Formula & Space group & Method & Result \\
\hline
monoclinic F8 Nb2 O1 & P2/c, No. 13 & r2SCAN+rVV10 & E above hull 42 meV/atom; cohesive energy 5.42 eV atom⁻¹; calculated density 3.77 g/cm^3 \\
monoclinic Ce1 O8 Ta2 V1 & C2/m, No. 12 & r2SCAN+U & E above hull 145 meV/atom; calculated density 7.37 g/cm^3 \\